{"compound": "MnLa2N3", "space_group": "Immm", "method": "r²SCAN", "constant-volume heat capacity at 50 K [J/(mol K)]": 23.4, "constant-volume heat capacity at 100 K [J/(mol K)]": 62.4, "constant-volume heat capacity at 200 K [J/(mol K)]": 107.4, "constant-volume heat capacity at 298 K [J/(mol K)]": 126.6, "constant-volume heat capacity at 600 K [J/(mol K)]": 142.8, "constant-volume heat capacity at 1000 K [J/(mol K)]": 147.0}
{"compound": "AgCsPSe3", "space_group": "P21/c", "method": "r2SCAN+rVV10", "constant-volume heat capacity at 50 K [J/(mol K)]": 71.4, "constant-volume heat capacity at 100 K [J/(mol K)]": 105.6, "constant-volume heat capacity at 200 K [J/(mol K)]": 130.8, "constant-volume heat capacity at 298 K [J/(mol K)]": 139.8, "constant-volume heat capacity at 600 K [J/(mol K)]": 147.0, "constant-volume heat capacity at 1000 K [J/(mol K)]": 148.8}
{"compound": "RhCoAgF6", "space_group": "P312", "method": "r2SCAN+U", "constant-volume heat capacity at 50 K [J/(mol K)]": 46.8, "constant-volume heat capacity at 100 K [J/(mol K)]": 99.0, "constant-volume heat capacity at 200 K [J/(mol K)]": 162.0, "constant-volume heat capacity at 298 K [J/(mol K)]": 190.8, "constant-volume heat capacity at 600 K [J/(mol K)]": 215.1, "constant-volume heat capacity at 1000 K [J/(mol K)]": 220.5}
{"compound": "Ca3SrSe4", "space_group": "P4/mmm", "method": "r2SCAN+rVV10", "constant-volume heat capacity at 50 K [J/(mol K)]": 65.6, "constant-volume heat capacity at 100 K [J/(mol K)]": 140.0, "constant-volume heat capacity at 200 K [J/(mol K)]": 181.6, "constant-volume heat capacity at 298 K [J/(mol K)]": 191.2, "constant-volume heat capacity at 600 K [J/(mol K)]": 197.6, "constant-volume heat capacity at 1000 K [J/(mol K)]": 198.4}
{"compound": "Y3O2F5", "space_group": "Pnma", "method": "r²SCAN", "constant-volume heat capacity at 50 K [J/(mol K)]": 30, "constant-volume heat capacity at 100 K [J/(mol K)]": 93, "constant-volume heat capacity at 200 K [J/(mol K)]": 175, "constant-volume heat capacity at 298 K [J/(mol K)]": 209, "constant-volume heat capacity at 600 K [J/(mol K)]": 238, "constant-volume heat capacity at 1000 K [J/(mol K)]": 245}
{"compound": "rhenium(III) chloride (ReCl3)", "space_group": "R-3m", "method": "r2SCAN+rVV10", "constant-volume heat capacity at 50 K [J/(mol K)]": 22.8, "constant-volume heat capacity at 100 K [J/(mol K)]": 52.4, "constant-volume heat capacity at 200 K [J/(mol K)]": 81.2, "constant-volume heat capacity at 298 K [J/(mol K)]": 90.4, "constant-volume heat capacity at 600 K [J/(mol K)]": 97.2, "constant-volume heat capacity at 1000 K [J/(mol K)]": 98.8, "expt.": "heat capacity = 92.4 J/(mol K) (298 K)"}
{"compound": "Rb2Se2", "space_group": "P-62m", "method": "r2SCAN+rVV10", "constant-volume heat capacity at 50 K [J/(mol K)]": 62.4, "constant-volume heat capacity at 100 K [J/(mol K)]": 85.2, "constant-volume heat capacity at 200 K [J/(mol K)]": 95.2, "constant-volume heat capacity at 298 K [J/(mol K)]": 97.6, "constant-volume heat capacity at 600 K [J/(mol K)]": 99.2, "constant-volume heat capacity at 1000 K [J/(mol K)]": 99.6}
{"compound": "NbLaSr2N4", "space_group": "Pmn21", "method": "r²SCAN", "constant-volume heat capacity at 50 K [J/(mol K)]": 38.4, "constant-volume heat capacity at 100 K [J/(mol K)]": 84.0, "constant-volume heat capacity at 200 K [J/(mol K)]": 136.8, "constant-volume heat capacity at 298 K [J/(mol K)]": 162.4, "constant-volume heat capacity at 600 K [J/(mol K)]": 188.0, "constant-volume heat capacity at 1000 K [J/(mol K)]": 195.2}
{"compound": "layered MnLi2O3", "method": "r2SCAN+U", "constant-volume heat capacity at 50 K [J/(mol K)]": 4.2, "constant-volume heat capacity at 100 K [J/(mol K)]": 24.6, "constant-volume heat capacity at 200 K [J/(mol K)]": 76.8, "constant-volume heat capacity at 298 K [J/(mol K)]": 106.8, "constant-volume heat capacity at 600 K [J/(mol K)]": 136.8, "constant-volume heat capacity at 1000 K [J/(mol K)]": 144.6}
{"compound": "Al7C3N3", "space_group": "P63mc", "method": "r²SCAN", "constant-volume heat capacity at 50 K [J/(mol K)]": 6, "constant-volume heat capacity at 100 K [J/(mol K)]": 47, "constant-volume heat capacity at 200 K [J/(mol K)]": 143, "constant-volume heat capacity at 298 K [J/(mol K)]": 208, "constant-volume heat capacity at 600 K [J/(mol K)]": 285, "constant-volume heat capacity at 1000 K [J/(mol K)]": 309}
{"compound": "YInSe2", "space_group": "R3m", "method": "r2SCAN+rVV10", "constant-volume heat capacity at 50 K [J/(mol K)]": 50.0, "constant-volume heat capacity at 100 K [J/(mol K)]": 79.6, "constant-volume heat capacity at 200 K [J/(mol K)]": 93.6, "constant-volume heat capacity at 298 K [J/(mol K)]": 96.8, "constant-volume heat capacity at 600 K [J/(mol K)]": 99.2, "constant-volume heat capacity at 1000 K [J/(mol K)]": 99.6}
{"compound": "ZnMo2O4", "space_group": "Fd-3m", "method": "r2SCAN+U", "constant-volume heat capacity at 50 K [J/(mol K)]": 18.2, "constant-volume heat capacity at 100 K [J/(mol K)]": 51.8, "constant-volume heat capacity at 200 K [J/(mol K)]": 105.7, "constant-volume heat capacity at 298 K [J/(mol K)]": 134.4, "constant-volume heat capacity at 600 K [J/(mol K)]": 162.4, "constant-volume heat capacity at 1000 K [J/(mol K)]": 170.1}
{"compound": "HoRbSe2", "space_group": "R-3m", "method": "r2SCAN+rVV10", "constant-volume heat capacity at 50 K [J/(mol K)]": 46.4, "constant-volume heat capacity at 100 K [J/(mol K)]": 79.2, "constant-volume heat capacity at 200 K [J/(mol K)]": 93.6, "constant-volume heat capacity at 298 K [J/(mol K)]": 97.2, "constant-volume heat capacity at 600 K [J/(mol K)]": 99.2, "constant-volume heat capacity at 1000 K [J/(mol K)]": 99.6}
{"compound": "Gd3NiAlS7", "space_group": "P63", "method": "r²SCAN", "constant-volume heat capacity at 50 K [J/(mol K)]": 71, "constant-volume heat capacity at 100 K [J/(mol K)]": 162, "constant-volume heat capacity at 200 K [J/(mol K)]": 244, "constant-volume heat capacity at 298 K [J/(mol K)]": 271, "constant-volume heat capacity at 600 K [J/(mol K)]": 292, "constant-volume heat capacity at 1000 K [J/(mol K)]": 296}
{"compound": "spinel cadmium indate (CdIn2O4)", "space_group": "Fd-3m", "method": "r²SCAN", "constant-volume heat capacity at 50 K [J/(mol K)]": 28.0, "constant-volume heat capacity at 100 K [J/(mol K)]": 63.0, "constant-volume heat capacity at 200 K [J/(mol K)]": 115.5, "constant-volume heat capacity at 298 K [J/(mol K)]": 141.4, "constant-volume heat capacity at 600 K [J/(mol K)]": 165.2, "constant-volume heat capacity at 1000 K [J/(mol K)]": 170.8}
{"compound": "FrY3F10", "space_group": "Fm-3m", "method": "r²SCAN", "constant-volume heat capacity at 50 K [J/(mol K)]": 56, "constant-volume heat capacity at 100 K [J/(mol K)]": 154, "constant-volume heat capacity at 200 K [J/(mol K)]": 266, "constant-volume heat capacity at 298 K [J/(mol K)]": 307, "constant-volume heat capacity at 600 K [J/(mol K)]": 337, "constant-volume heat capacity at 1000 K [J/(mol K)]": 344}
{"compound": "cesium silver bismuth chloride double perovskite (Cs2AgBiCl6)", "space_group": "Fm-3m", "method": "r2SCAN+rVV10", "constant-volume heat capacity at 50 K [J/(mol K)]": 149, "constant-volume heat capacity at 100 K [J/(mol K)]": 204, "constant-volume heat capacity at 200 K [J/(mol K)]": 235, "constant-volume heat capacity at 298 K [J/(mol K)]": 242, "constant-volume heat capacity at 600 K [J/(mol K)]": 248, "constant-volume heat capacity at 1000 K [J/(mol K)]": 249}
{"compound": "InTi3O", "space_group": "Cmcm", "method": "r²SCAN", "constant-volume heat capacity at 50 K [J/(mol K)]": 18.5, "constant-volume heat capacity at 100 K [J/(mol K)]": 55.5, "constant-volume heat capacity at 200 K [J/(mol K)]": 94.0, "constant-volume heat capacity at 298 K [J/(mol K)]": 108.0, "constant-volume heat capacity at 600 K [J/(mol K)]": 120.0, "constant-volume heat capacity at 1000 K [J/(mol K)]": 123.0}
{"compound": "Cs2Ge2S5", "space_group": "C2/c", "method": "r2SCAN+rVV10", "constant-volume heat capacity at 50 K [J/(mol K)]": 86.4, "constant-volume heat capacity at 100 K [J/(mol K)]": 137.7, "constant-volume heat capacity at 200 K [J/(mol K)]": 186.3, "constant-volume heat capacity at 298 K [J/(mol K)]": 204.3, "constant-volume heat capacity at 600 K [J/(mol K)]": 218.7, "constant-volume heat capacity at 1000 K [J/(mol K)]": 222.3}
{"compound": "Pt2MgCa2", "space_group": "Immm", "method": "r²SCAN", "constant-volume heat capacity at 50 K [J/(mol K)]": 45.5, "constant-volume heat capacity at 100 K [J/(mol K)]": 85.5, "constant-volume heat capacity at 200 K [J/(mol K)]": 111.5, "constant-volume heat capacity at 298 K [J/(mol K)]": 118.5, "constant-volume heat capacity at 600 K [J/(mol K)]": 123.0, "constant-volume heat capacity at 1000 K [J/(mol K)]": 124.0}
{"compound": "BaB2O4", "space_group": "R3c", "method": "r²SCAN", "constant-volume heat capacity at 50 K [J/(mol K)]": 28.7, "constant-volume heat capacity at 100 K [J/(mol K)]": 56.0, "constant-volume heat capacity at 200 K [J/(mol K)]": 85.4, "constant-volume heat capacity at 298 K [J/(mol K)]": 106.4, "constant-volume heat capacity at 600 K [J/(mol K)]": 143.5, "constant-volume heat capacity at 1000 K [J/(mol K)]": 161.0, "expt.": "heat capacity = 111 J/(mol K) (β, single crystal, 298 K)"}
{"compound": "WTaAgO6", "space_group": "R3", "method": "r²SCAN", "constant-volume heat capacity at 50 K [J/(mol K)]": 38.7, "constant-volume heat capacity at 100 K [J/(mol K)]": 86.4, "constant-volume heat capacity at 200 K [J/(mol K)]": 145.8, "constant-volume heat capacity at 298 K [J/(mol K)]": 175.5, "constant-volume heat capacity at 600 K [J/(mol K)]": 207.9, "constant-volume heat capacity at 1000 K [J/(mol K)]": 217.8}
{"compound": "L12 Rh3Ta", "space_group": "Pm-3m", "method": "r²SCAN", "constant-volume heat capacity at 50 K [J/(mol K)]": 24.0, "constant-volume heat capacity at 100 K [J/(mol K)]": 63.2, "constant-volume heat capacity at 200 K [J/(mol K)]": 88.0, "constant-volume heat capacity at 298 K [J/(mol K)]": 94.4, "constant-volume heat capacity at 600 K [J/(mol K)]": 98.4, "constant-volume heat capacity at 1000 K [J/(mol K)]": 99.2}
{"compound": "BeMgSe2", "space_group": "I-42d", "method": "r²SCAN", "constant-volume heat capacity at 50 K [J/(mol K)]": 21.2, "constant-volume heat capacity at 100 K [J/(mol K)]": 46.8, "constant-volume heat capacity at 200 K [J/(mol K)]": 74.8, "constant-volume heat capacity at 298 K [J/(mol K)]": 86.4, "constant-volume heat capacity at 600 K [J/(mol K)]": 96.0, "constant-volume heat capacity at 1000 K [J/(mol K)]": 98.4}
{"compound": "C20H20CoN2O8", "space_group": "P-1", "method": "r2SCAN+rVV10", "constant-volume heat capacity at 50 K [J/(mol K)]": 87, "constant-volume heat capacity at 100 K [J/(mol K)]": 189, "constant-volume heat capacity at 200 K [J/(mol K)]": 342, "constant-volume heat capacity at 298 K [J/(mol K)]": 479, "constant-volume heat capacity at 600 K [J/(mol K)]": 796, "constant-volume heat capacity at 1000 K [J/(mol K)]": 1000}
{"compound": "Bi7O5F11", "space_group": "C2", "method": "r²SCAN", "constant-volume heat capacity at 50 K [J/(mol K)]": 147, "constant-volume heat capacity at 100 K [J/(mol K)]": 301, "constant-volume heat capacity at 200 K [J/(mol K)]": 448, "constant-volume heat capacity at 298 K [J/(mol K)]": 506, "constant-volume heat capacity at 600 K [J/(mol K)]": 554, "constant-volume heat capacity at 1000 K [J/(mol K)]": 566}
{"compound": "Mg5CaSb4", "space_group": "P-3m1", "method": "r2SCAN+rVV10", "constant-volume heat capacity at 50 K [J/(mol K)]": 84, "constant-volume heat capacity at 100 K [J/(mol K)]": 164, "constant-volume heat capacity at 200 K [J/(mol K)]": 221, "constant-volume heat capacity at 298 K [J/(mol K)]": 236, "constant-volume heat capacity at 600 K [J/(mol K)]": 246, "constant-volume heat capacity at 1000 K [J/(mol K)]": 248}
{"compound": "LiPdIn2", "space_group": "Fm-3m", "method": "r²SCAN", "constant-volume heat capacity at 50 K [J/(mol K)]": 40.8, "constant-volume heat capacity at 100 K [J/(mol K)]": 68.0, "constant-volume heat capacity at 200 K [J/(mol K)]": 87.6, "constant-volume heat capacity at 298 K [J/(mol K)]": 93.6, "constant-volume heat capacity at 600 K [J/(mol K)]": 98.0, "constant-volume heat capacity at 1000 K [J/(mol K)]": 99.2}
{"compound": "ZnCdSeS", "space_group": "R3m", "method": "r²SCAN", "constant-volume heat capacity at 50 K [J/(mol K)]": 34.4, "constant-volume heat capacity at 100 K [J/(mol K)]": 64.8, "constant-volume heat capacity at 200 K [J/(mol K)]": 87.6, "constant-volume heat capacity at 298 K [J/(mol K)]": 94.0, "constant-volume heat capacity at 600 K [J/(mol K)]": 98.4, "constant-volume heat capacity at 1000 K [J/(mol K)]": 99.2}
{"compound": "orthorhombic germanium(IV) sulfide (GeS2)", "method": "r2SCAN+rVV10", "constant-volume heat capacity at 50 K [J/(mol K)]": 19.2, "constant-volume heat capacity at 100 K [J/(mol K)]": 36.6, "constant-volume heat capacity at 200 K [J/(mol K)]": 57.0, "constant-volume heat capacity at 298 K [J/(mol K)]": 65.4, "constant-volume heat capacity at 600 K [J/(mol K)]": 72.3, "constant-volume heat capacity at 1000 K [J/(mol K)]": 73.8, "expt.": "GeS2 (phase not stated): heat capacity = 15.702 cal/(mol K) (298 K)"}
{"compound": "PrKSiSe4", "space_group": "P21", "method": "r2SCAN+rVV10", "constant-volume heat capacity at 50 K [J/(mol K)]": 71.4, "constant-volume heat capacity at 100 K [J/(mol K)]": 119.7, "constant-volume heat capacity at 200 K [J/(mol K)]": 151.9, "constant-volume heat capacity at 298 K [J/(mol K)]": 163.1, "constant-volume heat capacity at 600 K [J/(mol K)]": 171.5, "constant-volume heat capacity at 1000 K [J/(mol K)]": 173.6}
{"compound": "Mn5Fe", "space_group": "Cmmm", "method": "r²SCAN", "constant-volume heat capacity at 50 K [J/(mol K)]": 28.8, "constant-volume heat capacity at 100 K [J/(mol K)]": 85.2, "constant-volume heat capacity at 200 K [J/(mol K)]": 127.8, "constant-volume heat capacity at 298 K [J/(mol K)]": 139.2, "constant-volume heat capacity at 600 K [J/(mol K)]": 147.0, "constant-volume heat capacity at 1000 K [J/(mol K)]": 148.8}